formula; symmetry; theory; remark; calculated single-spin-channel band gap [eV]
monoclinic CoV2F9; C2, monoclinic; HSE06; -; 3.77
monoclinic Cu11Mn13O32; C2/m, monoclinic; HSE06; -; 2.51
rhombohedral Rb2TmTe3O12; R-3m, rhombohedral; HSE06; 4f levels left out; 3.71
monoclinic KTl2ReBr8; P2/m, monoclinic; HSE06; -; 1.65
tetragonal PdCrTeO6; P42nm, tetragonal; HSE06; -; 2.32
monoclinic Ti5NbO12; C2/m, monoclinic; HSE06; -; 3.61
Li2AgMnBr6; P1; HSE06; -; 4.62
BaZr2F11; Ibam; HSE06; -; 8.53
cubic NaAg3VSe4; P-43m, cubic; HSE06; -; 2.29
Lu2Ir2O7; Fd-3m; HSE06; -; 3.96
trigonal Ba2FeTiO6; P3m1, trigonal; HSE06; -; 2.65
monoclinic CsMnP2Se7; C2, monoclinic; HSE06; -; 2.25